Simulation summary

[PBEsol] VS (I41md), using the NbS cell parameters: elastic tensor component C13 = 35.31 GPa, elastic tensor component C33 = 165.2 GPa, elastic tensor component C44 = 63.99 GPa, ν (Hill average) = 0.178, longitudinal sound velocity vl (polycrystalline) = 6.134 km/s, transverse wave speed cT in a polycrystalline solid = 3.839 km/s
[PBEsol] PtBaH2 (R-3m) (remark: doubtful: it relaxed to a cell whose proportions differ from the given one's by over 8%): elastic tensor component C13 = 28.88 GPa, elastic tensor component C33 = 26.59 GPa, elastic tensor component C44 = 9.34 GPa, ν (Hill average) = 0.346, longitudinal sound velocity vl (polycrystalline) = 2.511 km/s, transverse wave speed cT in a polycrystalline solid = 1.219 km/s
[optB88-vdW] HfLi4S4 (I-42m): elastic tensor component C13 = 17.74 GPa, elastic tensor component C33 = 29.40 GPa, elastic tensor component C44 = 11.93 GPa, ν (Hill average) = 0.275, longitudinal sound velocity vl (polycrystalline) = 3.962 km/s, transverse wave speed cT in a polycrystalline solid = 2.208 km/s
[PBEsol+D3(BJ)] TlNaS (P3m1): elastic tensor component C13 = 20.58 GPa, elastic tensor component C33 = 34.49 GPa, elastic tensor component C44 = 13.33 GPa, ν (Hill average) = 0.314, longitudinal sound velocity vl (polycrystalline) = 2.667 km/s, transverse wave speed cT in a polycrystalline solid = 1.390 km/s